First-principles data

crystal, symmetry, case, functional, remark, result, experiment
BiCuSF2, Cmcm, holes, HSE06 + spin-orbit coupling, -, maximum power factor per unit relaxation time (PF/τ) at 300 K 8.7 ×10¹⁰ W/(m K² s); maximum power factor per unit relaxation time (PF/τ) at 600 K 25 ×10¹⁰ W/(m K² s); maximum power factor per unit relaxation time (PF/τ) at 900 K 38 ×10¹⁰ W/(m K² s), -
ErNaSe2, "R-3m, #166", -, r2SCAN, -, Frohlich constant for electrons 1.85; polaronic binding energy of a conduction electron 50 meV; electron polaron effective mass 0.75 m0; Fröhlich α (holes) 2.04; hole-polaron binding energy Eb 56 meV; m_pol (holes) 1.1 m0, -
BaFe4GdO7, "P2_1, #4", -, r2SCAN+U, -, modulus of elasticity in shear 33 GPa; elastic modulus (E) 90 GPa, -
Ni3PtO5, C2/m, -, r2SCAN+U, -, crystal density 8.01 g/cc, -
Si4Ti5, "P4_12_12, #92", -, r2SCAN, -, crystal density 4.30 g/cc; E_compound − E_competing phases -21 meV/atom; atomisation energy per atom 5.50 eV atom⁻¹; density of states at the Fermi level 0.60 per eV per atom, density = 4.25 g/cm³ (tetragonal)
B4GaP4Sb, "I-4, #82", "neutral Sb-on-P antisite, vs. pure elements, 30 atoms/cell", r2SCAN+D4, doubtful: it includes the strain energy of another functional's geometry, formation energy E_f 1.9 eV, -
AgZnAl6, Amm2, -, r2SCAN, -, orbital-resolved DOS at EF for Ag 4d (eV⁻¹ per Ag atom) 0.083; orbital-resolved DOS at EF for Zn 3d (eV⁻¹ per Zn atom) 0.016; orbital-resolved DOS at EF for Al 3p (eV⁻¹ per Al atom) 0.28, -
GaSbSn2, "I-42d, #122", -, r2SCAN+rVV10, -, number of 4s electrons per gallium atom in filled states 1.1; Ga 4s-band center vs. EF (occupied states) -7.05 eV; number of 4p electrons per gallium atom in filled states 2.2; Ga 4p-band center vs. EF (occupied states) -3.31 eV; number of 5s electrons per tin atom in filled states 1.3; Sn 5s-band center vs. EF (occupied states) -7.83 eV, -
CaIrInSn, Cmc21, at 2 GPa, PBEsol, -, θD from elastic constants 259.6 K, -
FO3V2, "Amm2, #38", -, r2SCAN+U, -, electron effective mass me* along the b direction 0.78 m0; effective electron mass in the a direction 2.6 m0; electron effective mass along the c axis 11 m0, -
O5UV, "Pbcm, #57", -, r2SCAN+U, -, E_above_hull 0.0 meV/atom; crystal density 6.63 g/cc, "density = 6.71 g/cm³ (single crystal, X-ray diffraction)"
CuKS, "Pnma, #62", S vacancy, r2SCAN+rVV10 with HSE06 band edges, further charges may be stable, "ZPL (e⁻ capture at q = +1) 2.42 eV; lattice reorganization energy λ (e⁻ capture, initial q = +1) 0.29 eV; avg. phonon energy (e⁻ capture at q = +1) 23 meV; lower bound on the Huang–Rhys factor S for electron capture in charge state +1 12.6; classical ΔEb for nonradiative electron capture at charge +1 3.87 eV; luminescence band maximum for radiative capture of an electron by the defect with charge +1 2.13 eV", -
rhombohedral yttrium oxide fluoride, -, "V_{Y}-mediated Sc_{Y} diffusion, q = -3", r2SCAN, -, migration barrier in the (0 0 1) plane 3.01 eV; energy of the highest-lying transition state in which the impurity atom moves 2.72 eV; upper-bound migration barrier for 3D percolation 3.55 eV, -
AlLa6Si2, "Immm, #71", -, r2SCAN, -, "resistivity × MFP, worst axis 60.4 ×10⁻¹⁶ Ω m²", -
GeHf2Pt2Sn, "Pm, #6", -, r2SCAN, -, average volume per atom 20 Å3/atom, -
"GaSb0.625As0.375/Sn0.03125Ge0.96875, (110) orientation, at the in-plane lattice constant of GaAs0.6875Sb0.3125", -, -, HSE06 + spin-orbit coupling, this method failed a lab check: barrier for electrons, CBO (second layer relative to the first layer) -0.504 eV, -
PtSi2Y, "Cmcm, #63", -, r2SCAN, -, average volume per atom 18 Å3/atom, -
F7ThTl3, "Cmcm, #63", -, r2SCAN, -, me* 0.56 m0, -
AuRhTe4, "C2/m, #12", -, r2SCAN+rVV10, -, "resistivity × MFP, worst axis 53.0 ×10⁻¹⁶ Ω m²", -
hexagonal Y2O2S, P-3m1, -, r2SCAN, -, vibrational contribution to the free energy at 50 K 53 meV/atom; vibrational contribution to the free energy at 100 K 52 meV/atom; vibrational contribution to the free energy at 200 K 42 meV/atom; vibrational contribution to the free energy at 298 K 24 meV/atom; vibrational contribution to the free energy at 600 K -72 meV/atom; vibrational contribution to the free energy at 1000 K -256 meV/atom, -
Ag3Ca2MgSn4, "P-4m2, #115", -, r2SCAN, -, NN Ag–Sn separation 2.67 Å; NN Mg–Sn separation 2.85 Å; NN Ca–Sn separation 3.39 Å, -
Ca2Zn2In3, Cmcm, -, r2SCAN, -, σ_abs/V for a small spherical nanoparticle in water at λ = 400–700 nm 14 μm²/μm³; σ_abs/V for a small spherical nanoparticle in water at λ = 700–1350 nm 6.1 μm²/μm³, -
La2RhIn6Sn2, P4/mmm, -, r2SCAN, -, hyperbolic bandwidth 0.00 eV; avg. Im ε_inter for λ from 800 to 2500 nm 46, -
amorphous Ga75Mg25 oxide, -, -, r2SCAN+rVV10, a learned potential made the glass, mass per unit volume 4.667 g/cc; elastic modulus (E) 105.381 GPa; mean coordination of the cations 4.488; average nearest-neighbor bond length 1.921 Å; E_form -2.199 eV atom⁻¹, -